Computed values

compound & space group & system & theory & remark & result \\
\hline
WPSe$_{5}$ & #15 & - & DFT (r2SCAN) & - & density of states within about 0.4 eV of the Fermi level 0.411 states/eV per atom \\
Ba$_{3}$Au$_{2}$Ge$_{4}$ & #12 & neutral missing Ge atom (next to 2 Au and 1 Ge), 27-atom cell & DFT-PBEsol & - & density of states within about 0.4 eV of the Fermi level 0.558 states/eV per atom \\
CoNiCr$_{4}$S$_{8}$ & #119 & neutral Li interstitial, 28-atom cell & DFT (r2SCAN) & doubtful & density of states within about 0.4 eV of the Fermi level 0.338 states/eV per atom; spin polarisation near the Fermi level 47.26 %; net spin moment of the cell 24.98 μB; largest spin moment on one atom 2.968 μB \\
Co$_{3}$PdZr$_{2}$Si$_{4}$ & #21 & - & DFT-PBEsol & - & density of states within about 0.4 eV of the Fermi level 0.602 states/eV per atom; shear modulus (Hill average) 102.6 GPa; Young's modulus (Hill average) 261.5 GPa; highest zone-centre vibration of the computed cell 516.3 cm⁻¹; energy of mixing from Co2ZrSi2 and Pd2ZrSi2 in the I4/mmm structure 26.98 meV/atom; Poisson's ratio (Hill average) 0.275 \\
Sr$_{2}$AgGa$_{4}$Ge$_{3}$ & #21 & Si at the Ga position (site 2 of 3), 1 in 12 & DFT (r2SCAN) & - & density of states within about 0.4 eV of the Fermi level 0.302 states/eV per atom \\
Ti$_{2}$AlN & #194 & Pt at the Al position, 12.5% Pt & DFT (r2SCAN) & - & density of states within about 0.4 eV of the Fermi level 0.425 states/eV per atom \\
FeGa5 & I4/mcm & Co substituting for Fe, 1 in 8 & BEEF-vdW & - & density of states within about 0.4 eV of the Fermi level 0.553 states/eV per atom; spin polarisation near the Fermi level -32.71 %; largest spin moment on one atom 1.159 μB \\
CuPTe3 & P42/mnm & -1.5% biaxial strain in the (001) plane & DFT-PBEsol & - & density of states within about 0.4 eV of the Fermi level 0.462 states/eV per atom \\
K$_{3}$ZrTa$_{2}$O$_{9}$ & #164 & - & r²SCAN+rVV10 & - & density of states within about 0.4 eV of the Fermi level 0.394 states/eV per atom \\
Ta$_{2}$AlC MAX phase & #194 & Pb at the Al position, 1 in 8 & mTASK & - & density of states within about 0.4 eV of the Fermi level 0.296 states/eV per atom \\
Ta$_{2}$Nb$_{2}$W$_{4}$BC$_{3}$ & #8 & - & hybrid DFT (HSE06) & - & density of states within about 0.4 eV of the Fermi level 0.301 states/eV per atom; energy of mixing from TaNbW2C2 and TaNbW2B2 in the Pm structure -30.00 meV/atom \\
Rh6In3B2Sn2 & P-62m & neutral Sn vacancy, 26-atom cell & HSEsol & - & density of states within about 0.4 eV of the Fermi level 0.325 states/eV per atom \\
Mg$_{2}$RuIn$_{2}$Ga & #12 & - & hybrid DFT (HSE06) & - & density of states within about 0.4 eV of the Fermi level 0.333 states/eV per atom; shear modulus (Hill average) 42.83 GPa; Young's modulus (Hill average) 109.6 GPa; highest zone-centre vibration of the computed cell 277.4 cm⁻¹; Poisson's ratio (Hill average) 0.280; longitudinal speed of sound in a polycrystal 4.690 km/s \\
ZnCuS$_{2}$ & #115 & - & DFT (r2SCAN) & doubtful: the average over energy may be far from the value at the Fermi level itself, and can even change the other way & density of states within about 0.4 eV of the Fermi level 0.580 states/eV per atom \\
face-centered cubic cobalt & - & substitutional Hf, 3.7% Hf & r²SCAN+rVV10 & - & density of states within about 0.4 eV of the Fermi level 0.758 states/eV per atom; spin polarisation near the Fermi level -65.38 %; net spin moment of the cell 45.75 μB; largest spin moment on one atom 1.972 μB \\
W$_{2}$Re$_{2}$S$_{5}$Te$_{3}$ & #156 & -2% biaxial strain in the (0001) plane & rev-vdW-DF2 & - & density of states within about 0.4 eV of the Fermi level 0.322 states/eV per atom; energy relative to the unstrained cell 11.46 meV/atom; mean in-plane stress, positive in tension -4.828 GPa \\